Simulation summary

DFT-r2SCAN gives monoclinic Ti3N2 (C2/m, monoclinic) (treated as non-magnetic) an E_form of -1.64 eV per atom.